compound	symmetry	case	experimental value	method	remark	result
Li2AlO4B	P21/c	-	-	DFT (r2SCAN)	-	hole effective mass along the a axis 4.9 mₑ; hole effective mass along b 5.6 mₑ
VCs2Te2Se	C2/m	-	-	r2SCAN+rVV10	-	mean Bader charge on cesium atoms 0.79 e; mean Bader charge on vanadium atoms 1.25 e; mean Bader charge on tellurium atoms -0.93 e; mean Bader charge on selenium atoms -0.96 e
diniobium carbide (Nb2C)	Pnnm	-	-	DFT (r2SCAN)	-	ε′(633 nm) 5.0; ε″(633 nm) 21
ordered Bi2Te0.5S2.5	C2/m	-	-	r2SCAN with spin–orbit coupling	The undoped crystal's own electrons and holes change the coefficient by 10 μV/K or more up to 10¹⁸ per cm³ at 300 K, up to 10²⁰ at 600 K and up to 10²⁰ at 900 K, and the second set's often at heavier doping and lower temperature too. Those values, of which some even have their sign reversed, hang on the gap, and on giving electrons and holes the same relaxation time. r2SCAN usually makes a gap too narrow. HSE06 gives these bands a gap of 0.33 eV	undoped conductivity σ divided by scattering time τ at 300 K 0.083 ×10¹⁸ per Ω m s; undoped conductivity σ divided by scattering time τ at 600 K 1.8 ×10¹⁸ per Ω m s; undoped conductivity σ divided by scattering time τ at 900 K 6.0 ×10¹⁸ per Ω m s
Si3CGe2	I-4m2	-3.6% uniaxial strain along [110], other dimensions held	-	PET-OMAD-S (machine-learned potential)	without LO-TO splitting	top zone-centre optical mode 597 cm⁻¹
MgSrRaP2	Cmc21	-	-	r2SCAN+rVV10	-	energy above the ground-state hull 0.0 meV per atom; atomization energy per atom 3.69 eV atom⁻¹; ρ_calc 4.55 g cm⁻³; heat of formation with spin-orbit effects included -1.189 eV atom⁻¹
AcCmZr2O7	Imma	-	-	DFT (r2SCAN)	-	electron effective mass along the a axis 0.61 mₑ; electron effective mass along c 0.66 mₑ; electron effective mass along [010] 0.71 mₑ
GaZn	C2/m	-	-	DFT (r2SCAN)	-	CIELAB lightness L* 92; CIELAB a* -1; b* (CIELAB color) -2; metric chroma C*_ab 2
ordered RbYbSb0.5As0.5	P4mm	-	-	r2SCAN+rVV10 shifted to the HSE06 gap	-	ordinary index n_o at 589 nm (E ⊥ c) 3.11; index of refraction along c at a wavelength of 589 nm 2.81
MgY3N	Pm-3m	(211) slab	-	DFT (r2SCAN)	-	surface energy σ 1.3 J/m2
AlSc2N3	I4/mmm	at 3 GPa	-	hybrid DFT (HSE06)	-	relative change in volume ΔV/V_0 -1.308 %
film of Cu3NbSe4(100) on Si(100)	-	-	-	r2SCAN+rVV10	-	minimum atom–atom distance between film and substrate 2.42 Å
Au4Cu5Pd	P4/mmm	-	-	DFT (r2SCAN)	-	CIELAB lightness L* 84; CIELAB a* 1; b* (CIELAB color) 9; metric chroma C*_ab 9
Pt3Pd3Fe2	R-3m	-	-	DFT (r2SCAN)	-	ρ_calc 14.50 g cm⁻³; signed distance to the hull of all other phases (positive above) -3 meV per atom; atomization energy per atom 5.07 eV atom⁻¹; D(E_F) 0.60 per eV per atom
TaZrInN4	P4122	-	-	DFT (r2SCAN)	-	formation enthalpy -1.1 eV atom⁻¹
La5Li5Si4N12	P-4b2	Li on the La site, site 2d at 0 0.5 0.5	-	r2SCAN with HSE06 band edges	further charges may be stable	photoluminescence linewidth at 300 K for recombination of a conduction-band electron with the defect in charge state -1 0.52 eV
NiTaSe5	Cmcm	-	-	r2SCAN+rVV10	-	bare Drude plasma energy 3.05 eV; minimum principal-axis bare plasma energy ħω_p,min 0.76 eV; lowest plasmon frequency 20.58 eV; solar absorptance α_s (opaque) 52 %; luminous transmittance T_lum for a 10 nm thin film 37 %; width of the hyperbolic region 0.66 eV
Rh3MnSr2Sb4	P-4m2	-	-	DFT (r2SCAN)	-	net spin moment 0.0 μB/atom
scandium phosphate (ScPO4)	Pnma	-	-	r2SCAN+U	-	bulk elastic modulus 50 GPa
C11H16ClN3O6S2	P-1	-	-	r2SCAN+rVV10	-	C 2p orbital occupancy per atom 2.7; centre of gravity of the occupied C 2p states with respect to the top of the valence band -5.59 eV; H 1s orbital occupancy per atom 0.6; centre of gravity of the occupied H 1s states with respect to the top of the valence band -6.14 eV; O 2p orbital occupancy per atom 4.7; centre of gravity of the occupied O 2p states with respect to the top of the valence band -4.00 eV
cesium hexafluorobromate (CsBrF6)	R-3m	+1.5% uniaxial strain along [0001]	-	DFT (PBEsol)	-	energy difference ΔE with respect to the unstrained lattice 0.158 meV per atom; stress along the uniaxial loading direction (positive for tension) 0.190 GPa
Gd2Zr2O7	C2/m	at 600 K	-	DFT (r2SCAN)	-	lattice thermal conductivity κ_L 2.5 W/(m K); κ_lat without phonon-isotope scattering 2.6 W/(m K); lattice contribution to the thermal conductivity with 100 nm grains 2.1 W/(m K); lattice thermal diffusivity α_L 1.1 mm²/s; volumetric heat capacity at constant volume 2.31 MJ/(m³ K); heat-capacity-weighted anharmonic linewidth-to-frequency ratio in percent 7.5
NiSrLi2H6	C2/m	-	-	DFT (r2SCAN)	-	RMS displacement per Cartesian direction of H atoms at 0 K 14.7 pm; RMS displacement per Cartesian direction of H atoms at 300 K 18.3 pm; RMS displacement per Cartesian direction of Li atoms at 0 K 8.9 pm; RMS displacement per Cartesian direction of Li atoms at 300 K 13.6 pm; RMS displacement per Cartesian direction of Ni atoms at 0 K 5.2 pm; RMS displacement per Cartesian direction of Ni atoms at 300 K 12.1 pm
ScNb2C2	C2/c	-	-	DFT (r2SCAN)	-	principal EFG component V_zz at the Sc site -1.29 ×10²¹ V/m²; asymmetry parameter of the electric field gradient at Sc 0.74; Sc quadrupolar coupling constant C_Q (absolute value) 6.86 MHz; highest nuclear quadrupole resonance frequency of scandium 1.39 MHz; principal EFG component V_zz at the C site -0.95 ×10²¹ V/m²; asymmetry parameter of the electric field gradient at C 0.66
Ni(001) on TiO2(001) (anatase structure)	-	-	Ni on TiO2 (rutile): Schottky barrier for electrons 1.1 eV (film, 298 K, effective barrier, thermally grown oxide on Ti, current-voltage)	r2SCAN+rVV10 with HSE06 band edges	-	n-type Schottky barrier height 0.40 eV
Mo2CrSe2S4	R3m	-	-	DFT (r2SCAN)	-	Curie-Weiss temperature θ_CW -1420 K
Al4CoRhRu2	R3m	(11-20) slab, 4.2 Å film	-	hybrid DFT (HSE06)	-	calculated VBM–CBM gap 0.0 eV
molybdenum sulfide selenide (MoSeS)	P-3m1	CB electrons	-	r2SCAN with spin–orbit coupling	The undoped crystal's own electrons and holes change the coefficient by 10 μV/K or more up to 10¹⁹ per cm³ at 900 K, and the second set's often at heavier doping and lower temperature too. Those values hang on the gap, and on giving electrons and holes the same relaxation time. r2SCAN usually makes a gap too narrow. HSE06 gives these bands a gap of 1.26 eV	Seebeck coefficient at 600 K and a carrier concentration of 1e+18 cm⁻³ -703 μV/K; Seebeck coefficient at 600 K and a carrier concentration of 1e+19 cm⁻³ -507 μV/K; Seebeck coefficient at 600 K and a carrier concentration of 1e+20 cm⁻³ -313 μV/K; Seebeck coefficient at 600 K and a carrier concentration of 1e+21 cm⁻³ -142 μV/K
Co6ZrGe6	P6/mmm	-	-	DFT (r2SCAN)	-	interband ε_2 at 3 eV 15; interband ε_2 at 5 eV 14
AgGaGeS4	I-4	-	-	DFT (r2SCAN)	signs depend on the cell's orientation	ionic contribution to the Pockels coefficient r41 1.82 pm/V; ionic contribution to the Pockels coefficient r63 0.78 pm/V; ionic contribution to the Pockels coefficient r51 0.20 pm/V; ionic contribution to the Pockels coefficient r13 0.41 pm/V
Pu3CdRb4O12	Im-3m	-	-	DFT (r2SCAN)	-	effective density of states at the valence band edge at 300 K 3.3e+19 cm^-3; splitting between the top valence band and the next same-spin band 0.26 eV; ΔE to VB top of opposite spin 1.12 eV
Ge0.8125Si0.1875/Ge heterojunction, pseudomorphic on Si(001)	-	-	-	HSE06 with spin–orbit coupling	-	conduction band lineup (second layer measured from the first layer) 0.094 eV; valence band lineup (first layer measured from the second layer) -0.209 eV; calculated band gap of the first layer 0.571 eV; calculated band gap of the second layer 0.455 eV